First-principles data

- CuVO4 (Imma, orthorhombic), negative charge carriers (e⁻): r2SCAN with spin–orbit coupling (remark: The undoped crystal's own electrons and holes change the coefficient by 10 μV/K or more up to 10²⁰ per cm³ at 600 K and up to 10²⁰ at 900 K, and the second set's often at heavier doping and lower temperature too. Those values, of which some even have their sign reversed, hang on the gap, and on giving electrons and holes the same relaxation time. r2SCAN usually makes a gap too narrow. HSE06 gives these bands a gap of 1.88 eV) Seebeck coefficient α for a doping density of 1e+18/cm³ at 600 K 73 uV/K, Seebeck coefficient α for a doping density of 1e+19/cm³ at 600 K -135 uV/K, Seebeck coefficient α for a doping density of 1e+20/cm³ at 600 K -388 uV/K, Seebeck coefficient α for a doping density of 1e+21/cm³ at 600 K -204 uV/K
- AgCuGa2O4 (P-6m2, hexagonal), negative charge carriers (e⁻): r2SCAN with spin–orbit coupling (remark: The undoped crystal's own electrons and holes change the coefficient by 10 μV/K or more up to 10¹⁸ per cm³ at 600 K and up to 10¹⁹ at 900 K, and the second set's often at heavier doping and lower temperature too. Those values hang on the gap, and on giving electrons and holes the same relaxation time. r2SCAN usually makes a gap too narrow. HSE06 gives these bands a gap of 1.64 eV) Seebeck coefficient α for a doping density of 1e+18/cm³ at 600 K -409 uV/K, Seebeck coefficient α for a doping density of 1e+19/cm³ at 600 K -294 uV/K, Seebeck coefficient α for a doping density of 1e+20/cm³ at 600 K -122 uV/K
- AgScV2O7 (C2, monoclinic), holes: HSE06 with spin–orbit coupling Seebeck coefficient α for a doping density of 1e+18/cm³ at 600 K 715 uV/K, Seebeck coefficient α for a doping density of 1e+19/cm³ at 600 K 517 uV/K, Seebeck coefficient α for a doping density of 1e+20/cm³ at 600 K 320 uV/K, Seebeck coefficient α for a doping density of 1e+21/cm³ at 600 K 134 uV/K
- AlSiTe (R-3m, rhombohedral), holes: r2SCAN with spin–orbit coupling (remark: The undoped crystal's own electrons and holes change the coefficient by 10 μV/K or more up to 10¹⁸ per cm³ at 900 K, and the second set's often at heavier doping and lower temperature too. Those values hang on the gap, and on giving electrons and holes the same relaxation time. r2SCAN usually makes a gap too narrow. HSE06 gives these bands a gap of 1.44 eV) Seebeck coefficient α for a doping density of 1e+18/cm³ at 600 K 500 uV/K, Seebeck coefficient α for a doping density of 1e+19/cm³ at 600 K 304 uV/K, Seebeck coefficient α for a doping density of 1e+20/cm³ at 600 K 130 uV/K
- LiBaAlF6 (P2_1/c, monoclinic), negative charge carriers (e⁻): HSE06 with spin–orbit coupling Seebeck coefficient α for a doping density of 1e+18/cm³ at 600 K -509 uV/K, Seebeck coefficient α for a doping density of 1e+19/cm³ at 600 K -313 uV/K, Seebeck coefficient α for a doping density of 1e+20/cm³ at 600 K -136 uV/K
- Ba2AlTaO6 (Fm-3m, cubic), negative charge carriers (e⁻): r2SCAN with spin–orbit coupling Seebeck coefficient α for a doping density of 1e+18/cm³ at 600 K -710 uV/K, Seebeck coefficient α for a doping density of 1e+19/cm³ at 600 K -512 uV/K, Seebeck coefficient α for a doping density of 1e+20/cm³ at 600 K -318 uV/K, Seebeck coefficient α for a doping density of 1e+21/cm³ at 600 K -152 uV/K